Calculated properties

## Y5AlN6 (Cmmm)
r2SCAN results
cell volume: 332.9 Å³
number of formula units Z: 2
volume per atom: 13.87 Å³

## Zn₃MgNa₂Rb₂As₄ (Fmm2, no. 42)
PET-OMat-S+D3(BJ) (machine-learned potential) results
unit-cell volume: 1166 Å³
number of formula units Z: 4

## Ir₆Co₂Fe (P3̄1m, no. 162)
r2SCAN results
remark: not the ground state
cell volume (9 atoms): 120.4 Å³

## Rh₅Os₄ (I4/mmm, no. 139)
HSE06 results
unit cell volume (Z = 2): 245.6 Å³

## ordered ZnSe₀.₅Te₀.₅ (P4̄m2, no. 115)
PBE results
unit cell volume: 106.0 Å³
number of atoms in the cell: 4

## Ga₆HfNb (C2/m, no. 12)
PBE results
cell volume V: 268.3 Å³
number of formula units Z: 2
volume per atom: 16.77 Å³

## rock-salt ZrN
RPBE results
volume of the conventional unit cell (8 atoms): 98.20 Å³

## NaMnO2 (P2/c)
SevenNet-l3i5+D3(BJ) (machine-learned potential) results
unit cell volume: 88.39 Å³
number of formula units Z: 2

## TiHf₂S₃Se₃ (Cm, no. 8)
rev-vdW-DF2 results
cell volume (Z = 2): 403.5 Å³
volume per atom: 22.42 Å³

## Pd3Cd (Pm-3m)
PBEsol results
conventional cell volume: 61.97 Å³
number of atoms in the cell: 4

## Ba₃As₂S₈ (P3̄m1, no. 164)
MS1 results
unit-cell volume: 362.0 Å³
number of atoms in the cell: 13

## Zr₃HfO₈ (P4̄m2, no. 115)
WC results
volume of the unit cell: 132.0 Å³
number of formula units Z: 1

## Zn₁₂ScHfY₂ (P6̄m2, no. 187)
PBEsol results
cell volume (Z = 1): 266.0 Å³
volume per atom: 16.63 Å³

## CrLiCsO₄ (F4̄3m, no. 216)
SevenNet-l3i5 (machine-learned potential) results
cell volume (Z = 4): 572.6 Å³
volume per atom: 20.45 Å³

## PdRuNb₆ (Pm3̄, no. 200)
PET-OMat-S (machine-learned potential) results
unit cell volume: 139.4 Å³
number of formula units Z: 1

## TiGe2O6 (C2)
r2SCAN results
cell volume: 271.5 Å³
number of formula units Z: 2

## Sc2MgH2 (I4/mmm)
r2SCAN results
cell volume (10 atoms): 146.1 Å³

## MgGeAl₂In₂O₈ (Cm, no. 8)
r2SCAN results
volume of the conventional unit cell: 319.5 Å³
number of atoms in the cell: 28

## PdMg₂Sr (Cmcm, no. 63)
PBEsol results
volume of the unit cell: 392.2 Å³
number of atoms in the cell: 16

## LiSbS₂ (Fdd2, no. 43)
r2SCAN results
unit-cell volume: 673.0 Å³
number of atoms in the cell: 32

## Ca3Zr4As3 (C2/m)
r2SCAN results
unit cell volume (Z = 4): 940.0 Å³
volume per atom: 23.50 Å³

## MgSc2HfO6 (R-3)
HSE06 results
volume of the conventional unit cell (hexagonal axes, Z = 3): 362.4 Å³

## La₂Li₂Ge₃ (Cmcm, no. 63)
PBE results
unit cell volume (28 atoms): 612.1 Å³

## Zr₅Ge₂As₂ (Cmce, no. 64)
PBEsol results
unit cell volume: 682.9 Å³
number of formula units Z: 4

## GaY₃Se₂ (C2/c, no. 15)
r2SCAN results
conventional cell volume (24 atoms): 593.2 Å³
volume per atom: 24.72 Å³

## GaAuHf (P6̄m2, no. 187)
r2SCAN results
remark: doubtful: the cell's symmetry or starting geometry may have kept it from a lower structure
conventional cell volume (Z = 2): 106.8 Å³
volume per atom: 17.80 Å³

## PdTa₃ (Pm3̄n, no. 223)
EAM (force field) results
cell volume (8 atoms): 146.7 Å³
volume per atom: 18.34 Å³

## SnC₃Si₁₂ (I4̄m2, no. 119)
LDA results
conventional cell volume: 521.1 Å³
number of atoms in the cell: 32

## Sn₃Ca (Pm3̄m, no. 221)
PBE results
unit-cell volume (Z = 1): 109.0 Å³

## FeIr₂Si (P4/mmm, no. 123)
r2SCAN results
unit-cell volume (Z = 1): 53.04 Å³

## Ce5Si4 (P41212)
r2SCAN results
cell volume (36 atoms): 944.3 Å³

## joegoldsteinite (Cr₂MnS₄)
rVV10 results
volume of the unit cell: 1025 Å³
number of formula units Z: 8